{"compound": "Si3P4", "space_group": "I-43d", "method": "DFT (PBE)", "volume of the conventional unit cell [Å³]": 527.3, "number of atoms in the cell": 28}